crystal	symmetry	system	theory	remark	result
CaZnAl	P4/nmm	-	r2SCAN	doubtful	Drude ħω_p (rms average over x, y and z) 4.787 eV; ħω_p,ab 5.579 eV; Drude plasma frequency for light polarized along c 2.547 eV; ρ × λ parallel to the c axis 46.35 10⁻¹⁶ Ω m²
Hf2HgC	R-3m	-	r2SCAN	-	electrical resistivity at 300 K 24 uOhm cm
Li2HgHfF8	I-4	(110) slab	r2SCAN	-	surface ionization potential 8.8 eV
SrCa2Se3	P-3m1	at 600 K	r2SCAN+rVV10	-	phonon thermal conductivity 4.3 W/(m K); lattice thermal conductivity without isotope scattering 4.4 W/(m K); κ_lat (grain size 100 nm) 3.4 W/(m K); lattice thermal diffusivity (D_lat) 2.9 mm²/s; constant-volume volumetric heat capacity ρc_v 1.50 MJ/(m³ K); anharmonic phonon linewidth as a percentage of phonon frequency (weighted by heat capacity) 2.1
BaRh2In	P6_3/mmc	-	r2SCAN	-	unscreened Drude ħω_p 3.66 eV; lowest unscreened intraband plasma energy over electric-field directions 1.88 eV; energy of the lowest-lying plasmon 9.81 eV; solar absorptivity of the opaque material 47 %; daylight transmission at 10 nm thickness 34 %; spectral width of the indefinite-permittivity range 0.02 eV
BaBi2S4	Cmcm	(001) surface, ending in BaS over S, from the bulk band edges	HSE06	-	surface electron affinity 3.3 eV
LuIrSi3	I4mm	-	r2SCAN	-	calculated energy band gap 0.0 eV
BaInGe	P3m1	-	r2SCAN	-	B0 40 GPa
Hf2TiW3C2	P3m1	ε_biax = +0.75% in the (0001) plane	r2SCAN	-	average DOS within approximately ±0.2 eV of the Fermi level 0.862 states/eV per atom; strain energy Es 1.824 meV atom⁻¹; mean biaxial stress (tension positive) 2.779 GPa
WMoO6	P3m1	-	PBEsol	-	effective mass of electrons 0.90 m_0
Sr3SbP	P2_1/c	-	r2SCAN+rVV10	-	slope of Eg versus pressure 32.4 meV/GPa; calculated dE_g/d ln V -1.10 eV; calculated logarithmic volume derivative of the minimum direct bandgap -1.15 eV; bulk modulus of elasticity 33.9 GPa
Zn2SiO4	I-42m	(101) slab, O-terminated, with Zn beneath	r2SCAN	-	shift of the outer O atoms toward the vacuum, relative to the slab midplane -0.04 angstrom
SrScCuTe3	Cmcm	(110) slab, 8.0 Å thick film	WC	-	surface electron affinity 3.4 eV
Cs2MnP2O7	Pnma	-	HSE06	-	calculated energy band gap 5.0 eV
Li2CuAlSiS5	P1	-	HSE06	-	formation energy from the elements -1.1 eV/atom
Cd8S7Se	P3m1	neutral S vacancy (site 5 of 7), 48-atom cell	PBEsol	-	calculated largest Eg near the Fermi energy 0.906 eV; calculated ε(lowest unoccupied) − ε(highest occupied) 0.906 eV
NaGa2PaBr8	P2/m	-	r2SCAN+SOC	-	valence-band spin-splitting energy 0.00 meV; coefficient α of the SOC-induced valence-band spin splitting 0.00 eV Å; conduction band spin-splitting energy 0.00 meV; conduction-band spin-splitting coefficient α 0.00 eV Å
CaMgAu6	Pmm2	-	r2SCAN	-	real part ε1 of the complex permittivity for 633 nm light -17; ε″(633 nm) 9.8
GaS	P-3c1	-	rev-vdW-DF2	-	sliding energy barrier 0.31 meV/Å^2; sliding barrier ΔE_slide (larger value if there are two inequivalent gaps) 0.31 meV/Å^2
InAlO3	P63/mmc	-	r2SCAN	-	temperature derivative of the valence band maximum energy at 300 K without thermal expansion 0.34 meV/K; fixed-lattice zero-point renormalisation of the valence band edge 303 meV; fixed-lattice ΔE_VBM(300 K) 347 meV
Y2Ir4Ga3Ge	P-4m2	-	r2SCAN	-	yttrium 4d occupation number per atom 1.8; mean energy of the filled yttrium 4d states measured from the Fermi level -2.90 eV; iridium 5d occupation number per atom 8.1; mean energy of the filled iridium 5d states measured from the Fermi level -2.80 eV; gallium 4s occupation number per atom 1.1; mean energy of the filled gallium 4s states measured from the Fermi level -7.36 eV
KNbO3	P4mm	-4.5% uniaxial strain along [001], other dimensions held	DD-RSH-CAM	-	calculated smallest valence-to-conduction band gap at the same k-point 4.503 eV
ZnCo2Se4	Fd-3m	holes	r2SCAN+SOC	The undoped crystal's own electrons and holes change the coefficient by 10 μV/K or more up to 10¹⁸ per cm³ at 300 K, up to 10²⁰ at 600 K and up to 10²⁰ at 900 K, and the second set's often at heavier doping and lower temperature too. Those values, of which some even have their sign reversed, hang on the gap, and on giving electrons and holes the same relaxation time. r2SCAN usually makes a gap too narrow. HSE06 gives these bands a gap of 0.91 eV	thermopower S with 1e+18 carriers/cm³ at 900 K -122 μV/K; thermopower S with 1e+19 carriers/cm³ at 900 K -99 μV/K; thermopower S with 1e+20 carriers/cm³ at 900 K 98 μV/K; thermopower S with 1e+21 carriers/cm³ at 900 K 141 μV/K
ZnGaAlTeSe3	P1	-	r2SCAN+rVV10	-	Pugh's ratio B/G 1.69; longitudinal elastic wave velocity (vl) 4.01 km s⁻¹; sound velocity vT (shear mode) 2.30 km s⁻¹; average speed of sound 2.56 km s⁻¹; ΘD 259 K; minimum lattice thermal conductivity 0.55 W/(m K)
YZn2Tl	Cmcm	-	r2SCAN	-	calculated energy band gap 0.0 eV
Ba3(AsO4)2	R-3m	-	r2SCAN	-	average Bader volume of Ba 23.0 Å³; average Bader volume of As 7.6 Å³; average Bader volume of O 15.2 Å³
Sr5Tl3	I4/mcm	-	r2SCAN	-	partial DOS of Sr 4d states at EF per eV and Sr atom 0.42; partial DOS of Tl 6s states at EF per eV and Tl atom 0.009; partial DOS of Tl 6p states at EF per eV and Tl atom 0.82
ordered Mg0.5Zn0.5S	Pna2_1	600 K	r2SCAN	-	50% quantile of the κL-weighted phonon frequency distribution 46 cm⁻¹; 90% quantile of the κL-weighted phonon frequency distribution 121 cm⁻¹
SbTeSe4	C2/c	ε_biax = +1.5% in the (001) plane	HSE06+D3(BJ)	-	calculated energy band gap 0.0 eV
KNa2BiCl6	R3	-	r2SCAN+rVV10 shifted to the HSE06 gap	-	static index of refraction (electronic only) 1.78; clamped-ion dielectric permittivity ε(∞) 3.16; real part of the complex refractive index at 589 nm 1.82; long-wavelength birefringence 0.012; birefringence at a wavelength of 589 nm 0.013; Abbe number 24
CdIn4Sb4S	Cm	Te at the Sb position (site 4 of 4), 1 of 12 replaced	PET-OMAD-S (machine-learned potential)	-	substitution energy -0.6 eV
SrRuO3	P6_3mc	-	r2SCAN	-	energy separation to the next valence band of the same spin 0.13 eV